{"compound": "B in place of Ga or In at the interface of In0.5Ga0.5P on GaAs(001)", "system": "1.56×10¹⁴ per cm²", "method": "r2SCAN meta-GGA", "interface segregation energy with respect to a bulk-like site in GaAs [eV]": -0.09, "interface segregation energy with respect to a bulk-like site in In0.5Ga0.5P [eV]": -0.07, "impurity transfer energy from bulk GaAs to bulk In0.5Ga0.5P [eV]": -0.02, "change in the band offsets of In0.5Ga0.5P relative to GaAs [eV]": 0.00}
{"compound": "substitutional S on the C site at the TiC(111)/4H-SiC(0001) interface", "system": "3.05×10¹⁴ per cm²", "method": "r2SCAN meta-GGA", "remark": "a lone dopant may differ; an idealized interface; this method failed its lab check on Si and Ge", "segregation energy E_seg referenced to 4H-SiC bulk (negative = favors interface) [eV]": -3.27, "interface segregation energy with respect to a bulk-like site in TiC [eV]": 0.18, "impurity energy difference between bulk TiC and bulk 4H-SiC, E(TiC) − E(4H-SiC) [eV]": -3.45, "electron barrier change due to interface doping, ΦBn(doped) − ΦBn(clean) [eV]": -0.10}
{"compound": "interfacial selenium impurity on silicon lattice sites, MoSi2(110) on Si(001)", "system": "1.12×10¹⁴ per cm²", "method": "r2SCAN meta-GGA", "remark": "the reference site may not be converged; an idealized interface; this method failed its lab check", "interface segregation energy E_seg with respect to bulk Si [eV]": -2.14, "interface segregation energy with respect to a bulk-like site in MoSi2 [eV]": -2.79, "E(impurity in MoSi2) − E(impurity in Si) [eV]": 0.65}
{"compound": "substitutional As at the SiO2/Si(001) interface, Si site, dimer model", "system": "1.69×10¹⁴ per cm²", "method": "r2SCAN meta-GGA", "remark": "an idealized interface; this method failed its lab check", "interface segregation energy E_seg with respect to bulk Si [eV]": -0.10}
{"compound": "Zn in place of Ga or In at the interface of In0.5Ga0.5As on InP(001)", "system": "1.43×10¹⁴ per cm²", "method": "HSE06 hybrid DFT", "interface segregation energy with respect to a bulk-like site in InP [eV]": -0.25, "interface segregation energy with respect to a bulk-like site in In0.5Ga0.5As [eV]": 0.04, "impurity transfer energy from bulk InP to bulk In0.5Ga0.5As [eV]": -0.30}
{"compound": "Al_Ge or Al_Si at the Si0.5Ge0.5/Si(111) interface", "system": "1.95×10¹⁴ per cm²", "method": "r2SCAN meta-GGA", "remark": "the alloy is an ordered stand-in", "interface segregation energy E_seg with respect to bulk Si [eV]": -0.31, "interface segregation energy with respect to a bulk-like site in Si0.5Ge0.5 [eV]": 0.05, "E(impurity in Si0.5Ge0.5) − E(impurity in Si) [eV]": -0.35}
{"compound": "interstitial F at the TiN(001)/Si(001) interface", "system": "0.67×10¹⁴ per cm²", "method": "r2SCAN meta-GGA", "remark": "the contact is strongly strained; an idealized interface; this method failed its lab check", "interface segregation energy E_seg with respect to bulk Si [eV]": -2.51, "interface segregation energy with respect to a bulk-like site in TiN [eV]": -5.58}
{"compound": "interfacial bismuth impurity on silicon lattice sites, MoSi2(110) on Si(001)", "system": "0.56×10¹⁴ per cm²", "method": "r2SCAN meta-GGA", "remark": "a nearly equal site gives another shift; the reference site may not be converged; an idealized interface; this method failed its lab check", "interface segregation energy E_seg with respect to bulk Si [eV]": -0.91, "interface segregation energy with respect to a bulk-like site in MoSi2 [eV]": -3.29}
{"compound": "Ga in place of Si at the interface of SiO2 on Si(110), graded model", "system": "0.8×10¹⁴ per cm²", "method": "r2SCAN meta-GGA", "remark": "an idealized interface; this method failed its lab check", "interface segregation energy E_seg with respect to bulk Si [eV]": -0.12}
{"compound": "Si-for-Ga substitution at the Pt/GaAs interface, Pt(001) on GaAs(001)", "system": "1.56×10¹⁴ per cm²", "method": "r2SCAN meta-GGA", "remark": "the reference site may not be converged; a lone dopant may differ; an idealized interface; this method failed its lab check on Si and Ge", "interface segregation energy with respect to a bulk-like site in GaAs [eV]": -1.85}
{"compound": "substitutional Se on the Si site at the C54-TiSi2(311)/Si(111) interface", "system": "1.3×10¹⁴ per cm²", "method": "r2SCAN meta-GGA", "remark": "the contact is strongly strained; an idealized interface; this method failed its lab check", "interface segregation energy E_seg with respect to bulk Si [eV]": -2.00, "segregation energy E_seg referenced to C54-TiSi2 bulk (negative = favors interface) [eV]": -0.58, "ΔE(Si → C54-TiSi2) for the dopant, bulk to bulk [eV]": -1.42}
{"compound": "phosphorus occupying the arsenic site at the boundary between the Al0.25Ga0.75As layer and the underlying GaAs(001)", "system": "0.78×10¹⁴ per cm²", "method": "r2SCAN meta-GGA", "interface segregation energy with respect to a bulk-like site in GaAs [eV]": -0.03, "interface segregation energy with respect to a bulk-like site in Al0.25Ga0.75As [eV]": 0.00, "change in the band offsets of Al0.25Ga0.75As relative to GaAs [eV]": 0.00}
{"compound": "interstitial fluorine at the interface of Si0.5Ge0.5 grown on (001)-oriented silicon", "system": "0.84×10¹⁴ per cm²", "method": "r2SCAN meta-GGA", "remark": "the alloy is an ordered stand-in", "interface segregation energy E_seg with respect to bulk Si [eV]": 0.00, "interface segregation energy with respect to a bulk-like site in Si0.5Ge0.5 [eV]": 0.07}
{"compound": "Cl interstitial at the Ti(0001)/4H-SiC(0001) interface", "system": "3.05×10¹⁴ per cm²", "method": "r2SCAN meta-GGA", "remark": "the contact is strongly strained; a lone dopant may differ; an idealized interface; this method failed its lab check on Si and Ge", "segregation energy E_seg referenced to 4H-SiC bulk (negative = favors interface) [eV]": -10.21, "interface segregation energy E_seg with respect to bulk Ti [eV]": -0.21, "partition energy, bulk Ti minus bulk 4H-SiC [eV]": -10.00}
{"compound": "B in place of Si at the interface of TiN(111) on 4H-SiC(0001)", "system": "3.05×10¹⁴ per cm²", "method": "HSE06 hybrid DFT", "remark": "the reference site may not be converged; an idealized interface; the same calculation in r2SCAN failed its lab check on Si and Ge", "segregation energy E_seg referenced to 4H-SiC bulk (negative = favors interface) [eV]": -0.73}
{"compound": "In in place of Ge at the interface of Al(001) on Ge(001)", "system": "1.55×10¹⁴ per cm²", "method": "r2SCAN meta-GGA", "remark": "the reference site may not be converged; an idealized interface; this method failed its lab check", "interface segregation energy E_seg with respect to bulk Ge [eV]": -0.81}